Mg6La4LiAg [Fmm2]; SevenNet-l3i5 (machine-learned potential); cell volume V (48 atoms) 1327 Å³
CaTlInBrCl3 [Cm]; optPBE-vdW; conventional cell volume 448.5 Å³; number of atoms in the cell 14; volume per atom 32.03 Å³
Rb2CuBr7 [I4/mmm]; hybrid DFT (HSE06); volume of the unit cell 715.2 Å³; number of formula units Z 2
Cu3Au-type TiZn3; MACE-MPA-0 (machine-learned potential); volume of the unit cell 60.69 Å³; number of atoms in the cell 4